Computed values

Q: What does r²SCAN give for KHfSe2 [P63/mmc]?
A: The calculated density is 6.24 g/cm³, the E_coh per atom is 4.54 eV per atom and the DOS(E_F) is 0.39 per eV per atom.

Q: What does r²SCAN give for MoCo2Al [P4/mmm]?
A: The lowest ω_opt(Γ) (< 0 if imaginary) is 174.1 cm⁻¹.